Computed values

Sr3Sc2O5Te (P4/mmm); HSE06; theoretical direct gap Eg^dir: 3.36 eV; theoretical SOC-corrected band gap: 3.09 eV
AlB2-type MgB2 (P6/mmm); LAK; bulk modulus B: 158 GPa [measured: bulk modulus 151 GPa]
GaN(0001)A (P63mc) covered by PtSe2(0001) (P-3m1); r²SCAN+rVV10 with HSE06 band edges (remark: this method failed a lab check: a barrier's change between two metals on one substrate); Schottky barrier Φn: 0.131 eV; Schottky barrier Φp: 3.07 eV
HoIrSn (P-62m); r2SCAN; real part of the dielectric function at 633 nm: 6.6; ε2 at 633 nm: 13
P42/mnm FeGa3(111) on P63/mmc WSe2(0001); r²SCAN+rVV10; work of separation: 0.591 J/m2; shortest interatomic distance across the interface: 2.62 Å; interface dipole: 0.184 eV
TmNi3Ga2 (P6/mmm); r2SCAN; DOS at EF: 0.44 per eV per atom
Ru2CuNiAl4 (P4mm); MACE-MPA-0 (machine-learned potential); formation energy per atom: -0.58 eV per atom
Fm-3m Ca(100) on Pnma Ca2Ge(001); r²SCAN+rVV10 with HSE06 band edges (remark: this method failed a lab check: a barrier's change between two metals on one substrate); Schottky barrier Φn: 0.330 eV; Schottky barrier Φp: 0.365 eV